crystal; space group; method; result
FeAsP; Pmn2_1; r2SCAN meta-GGA; "electron Fröhlich coupling constant 0.375; electron polaron binding energy 18 meV; electron polaron effective mass 1.4 m_e; effective longitudinal optical phonon frequency 47 meV"
BaMgO2; P3121; r2SCAN meta-GGA; "electron Fröhlich coupling constant 2.40; electron polaron binding energy 126 meV; electron polaron effective mass 0.74 m_e; effective longitudinal optical phonon frequency 51 meV"
BaTm2S4; Pnma; r2SCAN+rVV10 and r2SCAN; "electron Fröhlich coupling constant 1.49; electron polaron binding energy 56 meV; electron polaron effective mass 0.64 m_e; α_h 2.18; h⁺ polaron binding energy 83 meV; h⁺ polaron eff. mass 1.7 m_e"
Na2PdH4; I4/mmm; r2SCAN meta-GGA; "electron Fröhlich coupling constant 2.09; electron polaron binding energy 75 meV; electron polaron effective mass 0.66 m_e; α_h 5.73; effective longitudinal optical phonon frequency 35 meV"
Nd3AgSiS7; P6_3; r2SCAN meta-GGA; "electron Fröhlich coupling constant 1.61; electron polaron binding energy 53 meV; electron polaron effective mass 1.2 m_e; α_h 1.82; h⁺ polaron binding energy 61 meV; h⁺ polaron eff. mass 1.6 m_e"
wurtzite cadmium(II) sulfide; -; r2SCAN+rVV10 and r2SCAN; "electron Fröhlich coupling constant 0.538; electron polaron binding energy 20 meV; electron polaron effective mass 0.17 m_e; α_h 1.26; h⁺ polaron binding energy 47 meV; h⁺ polaron eff. mass 1.3 m_e"
BaSr3Bi2O (barium strontium bismuth oxide); I4mm; r2SCAN+rVV10 and r2SCAN; "electron Fröhlich coupling constant 0.830; electron polaron binding energy 18 meV; electron polaron effective mass 0.25 m_e; α_h 1.11; h⁺ polaron binding energy 24 meV"
iodine oxytrifluoride; P2_12_12_1; r2SCAN+rVV10 and r2SCAN; "electron Fröhlich coupling constant 3.73; electron polaron binding energy 185 meV; electron polaron effective mass 2.3 m_e; α_h 5.18; h⁺ polaron binding energy 263 meV; effective longitudinal optical phonon frequency 47 meV"
ZrSiTe4; Cmc2_1; r2SCAN+rVV10 and r2SCAN; "electron Fröhlich coupling constant 0.223; electron polaron binding energy 4.3 meV; electron polaron effective mass 0.39 m_e; α_h 0.269; h⁺ polaron binding energy 5.3 meV; h⁺ polaron eff. mass 0.52 m_e"
Cu2ZnTiS4 (copper zinc titanium sulfide); I-42m; r2SCAN meta-GGA; "electron Fröhlich coupling constant 0.525; electron polaron binding energy 21 meV; electron polaron effective mass 1.3 m_e; effective longitudinal optical phonon frequency 39 meV"
barium hydride nitride; R-3m; r2SCAN meta-GGA; "electron Fröhlich coupling constant 2.30; electron polaron binding energy 134 meV; electron polaron effective mass 1.4 m_e; effective longitudinal optical phonon frequency 56 meV"
MoSbOF9; P21/c; r2SCAN+rVV10 and r2SCAN; "electron Fröhlich coupling constant 21.7; effective longitudinal optical phonon frequency 44 meV"
X2 phase yttrium monosilicate; -; r2SCAN meta-GGA; "electron Fröhlich coupling constant 2.46; electron polaron binding energy 169 meV; electron polaron effective mass 1.0 m_e; effective longitudinal optical phonon frequency 67 meV"
Sr2WN3 (strontium tungsten nitride); P-1; r2SCAN meta-GGA; "electron Fröhlich coupling constant 1.82; electron polaron binding energy 69 meV; electron polaron effective mass 1.1 m_e; α_h 4.20; h⁺ polaron binding energy 168 meV; h⁺ polaron eff. mass 14 m_e"
vacancy-ordered double perovskite caesium hexachloroplatinate; -; r2SCAN+rVV10 and r2SCAN; "electron Fröhlich coupling constant 3.14; electron polaron binding energy 46 meV; electron polaron effective mass 1.6 m_e; α_h 7.43; effective longitudinal optical phonon frequency 14 meV"
La3Y13O24 (lanthanum yttrium oxide); C2; r2SCAN meta-GGA; "electron Fröhlich coupling constant 2.12; electron polaron binding energy 154 meV; electron polaron effective mass 0.97 m_e; α_h 5.57; effective longitudinal optical phonon frequency 71 meV"